HfRh₃Ge₂ in P6₃/mmc, #194 by r2SCAN meta-GGA → density of electronic states at εF 0.26 per eV per atom
LaPtSn₃ in P2₁/m, #11 by r2SCAN meta-GGA → density of electronic states at εF 0.33 per eV per atom
Ba₂MgScSe₅ in Cmc2₁, #36 by r2SCAN+rVV10 → density of electronic states at εF 0.68 per eV per atom
Nb2MoRu in P4/mmm by r2SCAN meta-GGA → density of electronic states at εF 0.36 per eV per atom